{"formula": "Cs3SO4F", "sg": "P-43m", "xc": "SevenNet-l3i5 (machine-learned potential)", "formation energy [eV per atom]": -2.04}
{"formula": "In3GaP4", "sg": "#6", "xc": "DFT-PBEsol", "formation energy [eV per atom]": -0.24}
{"formula": "TiS2", "sg": "#166", "xc": "r²SCAN+rVV10", "formation energy [eV per atom]": -1.51, "expt.": "TiS2 (A (low-temperature solid), P-3m1): formation enthalpy = -407.1 kJ/mol (298 K)"}
{"formula": "In2Ga2AsP3", "sg": "#5", "xc": "DFT-HSE06", "formation energy [eV per atom]": -0.41}
{"formula": "Y2IrCuC", "sg": "#123", "xc": "DFT-r2SCAN", "formation energy [eV per atom]": -0.53}
{"formula": "SrIn", "sg": "#194", "xc": "r²SCAN+D3(BJ)-ATM", "formation energy [eV per atom]": -0.38}
{"formula": "Ru4Os5Ga3Al3Si9", "sg": "#2", "xc": "DFT-PBEsol", "formation energy [eV per atom]": -0.54}
{"formula": "CuHgO2", "sg": "P21/c", "xc": "DFT-r2SCAN", "formation energy [eV per atom]": -0.54}
{"formula": "CoAu5", "sg": "#123", "xc": "r²SCAN+rVV10", "formation energy [eV per atom]": 0.06}
{"formula": "Ba11Cd6Sb12", "sg": "C2/m", "xc": "r²SCAN+rVV10", "formation energy [eV per atom]": -1.04}
{"formula": "8H-ZnS", "case": "started as P63mc", "xc": "DFT-PBEsol", "formation energy [eV per atom]": -0.81, "expt.": "ZnS (zincblende, F-43m): formation enthalpy = -206 kJ/mol (298.15 K)"}
{"formula": "Mg(BF4)2", "sg": "C2/m", "xc": "r²SCAN+rVV10", "formation energy [eV per atom]": -3.32}
{"formula": "Cs3BiV2O8", "sg": "#164", "xc": "DFT-r2SCAN", "formation energy [eV per atom]": -2.30}
{"formula": "Ti2TaMn", "sg": "#139", "xc": "PET-OMat-S (machine-learned potential)", "formation energy [eV per atom]": -0.13}
{"formula": "Sr2Au2SbAs", "sg": "#59", "xc": "r²SCAN+rVV10", "formation energy [eV per atom]": -1.02}
{"formula": "beta-TaON", "xc": "DFT-r2SCAN", "formation energy [eV per atom]": -2.18}
{"formula": "In2GaAlO6", "sg": "#8", "xc": "DFT-PBEsol", "formation energy [eV per atom]": -1.97}
{"formula": "YCuOS", "sg": "#129", "xc": "DFT-r2SCAN", "formation energy [eV per atom]": -2.25}
{"formula": "In2PN", "sg": "#156", "xc": "DFT (LDA)", "remark": "doubtful: it includes the strain energy of another functional's geometry", "formation energy [eV per atom]": -0.05}
{"formula": "Sc8Co2Ru", "sg": "C2/m", "xc": "DFT-r2SCAN", "formation energy [eV per atom]": -0.13}
{"formula": "Li2ZnSe2", "sg": "#31", "xc": "r²SCAN+rVV10", "formation energy [eV per atom]": -1.15}
{"formula": "CrRuFeGa", "sg": "#216", "xc": "WC", "formation energy [eV per atom]": -0.08}
{"formula": "LiBiIn2Cl6", "sg": "#14", "xc": "r²SCAN+rVV10", "formation energy [eV per atom]": -1.31}
{"formula": "RhNiCu6", "sg": "P4/mmm", "xc": "GAM", "formation energy [eV per atom]": 0.03}